1. trigonal ordered Ga2.5In1.5N3As [P3m1, trigonal]: HSE06 hybrid DFT unit cell volume 247.3 Å³, number of atoms in the cell 16
2. Sc6FeSb2 [P-62m]: r2SCAN meta-GGA cell volume V (9 atoms) 199.8 Å³, volume per atom 22.20 Å³
3. cubic Lu2MgO4 [Fd-3m, cubic]: r2SCAN meta-GGA cell volume (Z = 8) 756.6 Å³, volume per atom 13.51 Å³
4. rhombohedral Ag4CaAs2 [R-3m, rhombohedral]: HSE06 hybrid DFT unit-cell volume (hexagonal axes, 21 atoms) 422.6 Å³, volume per atom 20.12 Å³
5. monoclinic Li2BaBeAs2 [C2/m, monoclinic]: r2SCAN meta-GGA unit cell volume (Z = 2) 281.0 Å³
6. cubic Sr3PBi [Pm-3m, cubic]: PBE+D3(BJ) volume of the conventional unit cell 187.9 Å³, number of atoms in the cell 5
7. cubic zirconium silicate [F-43m, cubic]: PW91 unit cell volume (Z = 4) 568.2 Å³, volume per atom 23.68 Å³
8. tetragonal In2ZrI6 [I4/m, tetragonal]: optB86b-vdW volume of the unit cell (Z = 2) 695.7 Å³
9. orthorhombic LiPdCu [Imma, orthorhombic]: DFT (PBE) (remark: doubtful) conventional cell volume (12 atoms) 184.4 Å³
10. ZnSi2P3 [Imm2]: r2SCAN meta-GGA cell volume (Z = 2) 224.4 Å³
11. CsNaAs3 [Fmmm]: r²SCAN+rVV10 unit-cell volume (Z = 8) 1254 Å³
12. trigonal dizirconium carbide [P-3m1, trigonal]: r2SCAN meta-GGA unit-cell volume (Z = 1) 52.41 Å³